Computed values

Crystal; Symmetry; Functional; Result
AuCdY; P4/mmm, no. 123; r2SCAN; "unit cell volume (Z = 2) 133.6 Å³; volume per atom 22.27 Å³"
CoNiPt; P3m1, no. 156; PBEsol; cell volume (Z = 1) 36.94 Å³
CGd3; Immm, no. 71; r2SCAN; "volume of the unit cell 212.2 Å³; number of atoms in the cell 8"
GeO16PbSi4Sn2; Cm, no. 8; PBEsol; unit cell volume (Z = 2) 471.1 Å³